First-principles data

Compound, Symmetry, Functional, Cell volume V [Å³], Number of formula units Z
orthorhombic CdP2, "C222_1, #20", HSEsol, 277.8, 4